formula  functional  unit cell volume [Å³]  number of formula units Z
β-palladium hydride  B3LYP  72.40  4